Calculated properties

Crystal  Symmetry  Functional  Remark  Result
Mn3Al5  P4/mmm  r2SCAN  -  total magnetic moment per formula unit 0.00 μB
Rb2PtSb2  Cmcm  PBE  -  magnetic moment per formula unit 0.00 μB
Fe₆NiO₈  P1̄  PBE+U  -  M_tot per f.u. 0.00 μ_B
Cd3Al2Sn3As8  I-43m  r²SCAN+rVV10  -  total spin moment 0.00 μB per formula unit
C-type lutetium(III) oxide  -  HSE06  -  total magnetization 0.00 μB per formula unit
FeBi₆O₁₂  R3̄  r2SCAN  another spin order may be lower  total spin moment 3.56 μB per formula unit
Ti₅NiGa₄  P4/mmm  r2SCAN  -  net moment per formula unit 1.42 μB
ErZnF5  Immm  PBEsol  4f moments left out  net moment per formula unit 0.00 μB
Pb₂SbVO₆  Pmm2  SCAN  another spin order may be lower  total magnetization 1.34 μB per formula unit
LiB2H7  I-4  PBE  -  total spin moment per formula unit 0.00 μB
chromium monosulfide  C2/c  r²SCANh  in its own antiferromagnetic order  net magnetic moment 0.00 μB per formula unit
PdHf₂Te₄  P3̄m1  r²SCAN+rVV10  -  total magnetization 0.00 μB per formula unit
titanite-type CaAlSiO₄F  -  r2SCAN  -  total spin moment per formula unit 0.00 μB
MgGa₂SnO₆  Pna2₁  r2SCAN  -  total spin moment 0.00 μB/formula unit
LiMnS₂  I4̄2d  r²SCAN+rVV10  -  magnetic moment 0.00 μB per formula unit
hexagonal palladium monotelluride  -  PBEsol  -  net moment per formula unit 0.00 μB